Computed values

LDA run on AlGa3As4 in #8 finished: cell volume = 358.8 Å³, number of formula units Z = 2
r2SCAN run on orthorhombic copper germanium selenide finished: cell volume = 258.8 Å³, number of formula units Z = 2